Computed values

Formula; Space group; Functional; Result
CuNbN2; R-3m; r²SCAN+rVV10; "conventional cell volume (hexagonal axes) 147.6 Å³; number of formula units Z 3"
Cs2MnO2; Ibam; r²SCAN+U; "volume of the conventional unit cell 468.6 Å³; number of formula units Z 4"
CdZnS2; P3m1; Stillinger-Weber (force field); unit cell volume (12 atoms) 265.8 Å³
Ca4Fe14O25; R32; r²SCAN+U; "unit cell volume (hexagonal axes) 1487 Å³; number of formula units Z 3"
Cu2InAlO4; P2/m; MACE-MPA-0 (machine-learned potential); volume of the unit cell (8 atoms) 98.17 Å³
Sc4Te3SeS3; C2; PET-OMAD-S+D3(BJ) (machine-learned potential); unit cell volume (Z = 2) 487.9 Å³
Sc2PBi; P63/mmc; DFT-LDA; "cell volume V 168.5 Å³; number of formula units Z 2; volume per atom 21.06 Å³"
A15 niobium-germanium; -; vdW-DF2; cell volume (8 atoms) 146.8 Å³
Nb (niobium); Im-3m; MACE-MPA-0 (machine-learned potential); "unit-cell volume 36.50 Å³; number of atoms in the cell 2"
AgCuSe (copper silver selenide); P63/mmc; PET-MAD-S 1.6 (machine-learned potential); "unit cell volume 109.5 Å³; number of formula units Z 2"
hexagonal close-packed titanium; -; DFT-LDA; unit cell volume (2 atoms) 32.13 Å³
HfZrSbN; P-6m2; LAK; "volume of the unit cell 141.0 Å³; number of atoms in the cell 8; volume per atom 17.62 Å³"
FeCo4Ni2; R3m; DFT (PBEsol); conventional cell volume (hexagonal axes, 21 atoms) 219.9 Å³
NaGaSeTe; I212121; r2SCAN meta-GGA; "unit cell volume (16 atoms) 475.4 Å³; volume per atom 29.71 Å³"
SiTeO5; P21; r²SCAN+rVV10; unit-cell volume (Z = 2) 180.0 Å³
NaLaGe4; P-3m1; r2SCAN meta-GGA; "volume of the conventional unit cell 145.6 Å³; number of formula units Z 1"
zinc-blende InSb; F-43m; DFT (PBEsol); volume of the conventional unit cell (Z = 4) 276.2 Å³
NbP2; C2/m; r²SCAN+SOC; unit cell volume (12 atoms) 193.1 Å³
Pb2CoTeO6; R-3; PET-OMat-S (machine-learned potential); "volume of the unit cell (hexagonal axes) 401.4 Å³; number of atoms in the cell 30"
Sn2Ge9Si; P3m1; r²SCAN+SOC; "unit cell volume 294.5 Å³; number of atoms in the cell 12"
YCdSn; P63/mmc; r2SCAN meta-GGA; cell volume (12 atoms) 308.3 Å³
MgPb3SnTe5; R3m; B3LYP; unit cell volume (hexagonal axes, 30 atoms) 1036 Å³
AlB2-type niobium diboride; P6/mmm; DFT (PBE); volume of the unit cell (Z = 1) 27.84 Å³
3R-silver gallium oxide; -; DFT (PBEsol); "volume of the conventional unit cell (hexagonal axes) 143.3 Å³; number of formula units Z 3"